DFT results

crystal & space group & functional & result \\
\hline
AlGa$_2$PAs$_2$ & Imm2 & GFN1-xTB (tight binding) & conventional cell volume (Z = 2) 273.3 Å³ \\
spinel Sc$_2$CdSe$_4$ & - & DFT-r2SCAN & conventional cell volume (56 atoms) 1434 Å³ \\
Mo$_2$Co$_2$Nb$_3$ & R$\bar{3}$m & HISS & conventional cell volume (hexagonal axes) 329.2 Å³; number of formula units Z 3 \\
Mg4Zn2S3Te3 & Cm & DFT-PBEsol & conventional cell volume (24 atoms) 626.4 Å³; volume per atom 26.10 Å³ \\
Al$_3$IrHf$_2$ & P6$_3$/mmc & DFT-r2SCAN & conventional cell volume (Z = 2) 199.3 Å³ \\
Bi$_{33}$GaIn$_{34}$O & P1 & DFT-r2SCAN & conventional cell volume (Z = 1) 2162 Å³; volume per atom 31.33 Å³ \\
AlV$_6$P & F4$_1$32 & DFT-PBE & conventional cell volume (64 atoms) 840.3 Å³; volume per atom 13.13 Å³ \\
BaMgZnGa2 & F222 & DFT-PBEsol & conventional cell volume 1378 Å³; number of atoms in the cell 60 \\
Cd$_2$CaBaSi$_2$ & Pmm2 & DFT-PBE & conventional cell volume (6 atoms) 167.1 Å³ \\
Pr$_2$C$_2$S & C2/c & r2SCAN+rVV10 & conventional cell volume 395.6 Å³; number of atoms in the cell 20 \\
GaIn$_3$As$_2$P$_2$ & P$\bar{4}$m2 & MACE-MPA-0+D3(BJ) (machine-learned potential) & conventional cell volume 205.9 Å³; number of formula units Z 1; volume per atom 25.73 Å³ \\
Zr10CuAuSn6 & P-31m & r2SCAN+rVV10+SOC & conventional cell volume (18 atoms) 382.4 Å³ \\